First-principles data

compound, symmetry, method, result
ZrSb, Cmcm, PBEsol, unit cell volume (Z = 12) 548.6 Å³; volume per atom 22.86 Å³
cubic antiperovskite Ca3BiN, -, r2SCAN, unit cell volume 116.6 Å³; number of formula units Z 1
TaNF, P3m1, rev-vdW-DF2, unit cell volume 40.10 Å³; number of atoms in the cell 3
KAg2NbSe4, Ama2, HSEsol, unit cell volume 939.8 Å³; number of formula units Z 4; volume per atom 29.37 Å³
Ti2In, Cmcm, r2SCAN, unit cell volume (Z = 4) 220.7 Å³; volume per atom 18.39 Å³
CdSrPBr, R3m, PET-OMat-S (machine-learned potential), unit cell volume (hexagonal axes) 373.7 Å³; number of atoms in the cell 12
Sr19Ca, P4/mmm, r2SCAN, unit cell volume (20 atoms) 1128 Å³
Mn5Co6Ge, Immm, r2SCAN, unit cell volume (Z = 2) 275.3 Å³